We ran rev-vdW-DF2 on Yb2CdS4 (space group Fd-3m) and found that its volume of the conventional unit cell is 1373 Å³, its number of formula units Z is 8 and its volume per atom is 24.52 Å³.
We ran PET-MAD-S 1.6 (machine-learned potential) on LaPdSn (space group #62) and found that its cell volume (12 atoms) is 294.3 Å³.
We ran MACE-MPA-0 (machine-learned potential) on CrFe$_{4}$Al$_{6}$ (space group #71) and found that its volume of the conventional unit cell (22 atoms) is 289.3 Å³ and its volume per atom is 13.15 Å³.
We ran DFT (r2SCAN) on Fe$_{2}$V$_{2}$O$_{7}$ (space group #2) and found that its cell volume is 223.5 Å³ and its number of atoms in the cell is 22.
We ran Tersoff (force field) on ordered Ge$_{0.125}$Si$_{0.875}$ (space group #215) and found that its cell volume (8 atoms) is 162.7 Å³.
When chalcopyrite CdSnP2 (space group I-42d) is calculated with DFT (r2SCAN), the cell volume is 408.5 Å³ and the number of formula units Z is 4.
We ran SOGGA on BeHg$_{3}$Te$_{2}$S$_{2}$ (space group #35) and found that its volume of the conventional unit cell is 416.2 Å³ and its number of formula units Z is 2.
We ran MACE-MPA-0+D3(BJ) (machine-learned potential) on CsLiMgS$_{2}$ (space group #119) and found that its unit cell volume (10 atoms) is 241.3 Å³ and its volume per atom is 24.13 Å³.
When CsKAgBiI$_{4}$Br$_{2}$ (space group #119) is calculated with PET-OMAD-S (machine-learned potential), the unit cell volume (Z = 2) is 790.9 Å³.
We ran PET-MAD-S 1.6 (machine-learned potential) on CaSnNCl (space group R3m) and found that its unit cell volume (hexagonal axes, Z = 3) is 258.6 Å³.
When VB4 (space group Immm) is calculated with DFT (r2SCAN), the unit-cell volume is 78.30 Å³ and the number of atoms in the cell is 10.
When Cu$_{8}$In (space group #139) is calculated with DFT (PBEsol), the cell volume (18 atoms) is 222.2 Å³.
When CdBeTe$_{2}$ (space group #122) is calculated with r2SCAN+rVV10, the unit cell volume (16 atoms) is 444.0 Å³ and the volume per atom is 27.75 Å³.
When SrMg2WN4 (space group Pmn21) is calculated with DFT (r2SCAN), the cell volume (16 atoms) is 235.0 Å³.
When MgHg$_{4}$SeTe$_{4}$ (space group #44) is calculated with AM05, the volume of the unit cell is 684.7 Å³ and the number of atoms in the cell is 20.
When C$_{7}$H$_{3}$ClN$_{2}$O$_{2}$ (space group #2) is calculated with r2SCAN+D3(BJ), the volume of the conventional unit cell (Z = 2) is 365.2 Å³.
We ran optB88-vdW on HfTa$_{2}$WO$_{8}$ (space group #2) and found that its conventional cell volume (Z = 1) is 144.4 Å³ and its volume per atom is 12.04 Å³.
When Ti$_{3}$Sb (space group #221) is calculated with DFT (PBEsol), the unit cell volume (4 atoms) is 68.90 Å³.
When Ta$_{5}$Cr$_{4}$Fe (space group #123) is calculated with DFT (r2SCAN), the cell volume V is 146.9 Å³ and the number of atoms in the cell is 10.
We ran DFT (PBEsol) on Ca$_{2}$CuF$_{8}$ (space group #12) and found that its conventional cell volume (22 atoms) is 283.1 Å³.
We ran vdW-DF on CoPdSn$_{2}$ (space group #164) and found that its unit cell volume is 80.84 Å³, its number of atoms in the cell is 4 and its volume per atom is 20.21 Å³.
When TlSc23Se24S24 (space group P1) is calculated with DFT (r2SCAN), the unit-cell volume is 1560 Å³ and the number of formula units Z is 1.
We ran PET-OMat-S (machine-learned potential) on ordered Sc$_{0.5}$In$_{0.5}$N (space group #156) and found that its cell volume (4 atoms) is 61.14 Å³.
When ZrGeSb (space group #129) is calculated with DFT (PBE), the unit-cell volume (6 atoms) is 128.4 Å³.